Computed values

* Ru3AlSb4 (P4/nmm): r²SCAN+rVV10 density ρ 8.78 g/cm^3, signed distance to the hull of all other phases (positive above) 204 meV atom⁻¹, energy of cohesion 4.57 eV atom⁻¹, electronic DOS g(E<sub>F</sub>) 0.41 per eV per atom
* monoclinic RbKSiS<sub>3</sub> (No. 12): r²SCAN+rVV10 mean atoms-in-molecules (AIM) charge on Rb 0.83 e, mean atoms-in-molecules (AIM) charge on K 0.83 e, mean atoms-in-molecules (AIM) charge on Si 2.68 e, mean atoms-in-molecules (AIM) charge on S -1.45 e